First-principles data

Task: estimate the r2SCAN result for AgMg2F5 (space group Cmcm).
Answer: electron effective mass along a 0.53 mₑ, effective electron mass in the c direction 0.60 mₑ and me*[010] 0.64 mₑ

Task: estimate the r2SCAN result for SrDyF₅ (space group C2/c).
Answer: me*[010] 0.75 mₑ, electron effective mass perpendicular to the bc plane 0.77 mₑ and effective electron mass in the c direction 1.0 mₑ

Task: estimate the r2SCAN result for Cs₂AgPtO₄ (space group Amm2).
Answer: electron effective mass along a 13 mₑ, effective electron mass in the c direction 15 mₑ and me*[010] 20 mₑ

Task: estimate the r2SCAN+rVV10 result for Na₃Ce₂AcTe₆ (space group C2/m).
Answer: electron effective mass along a 16 mₑ and me*[010] 17 mₑ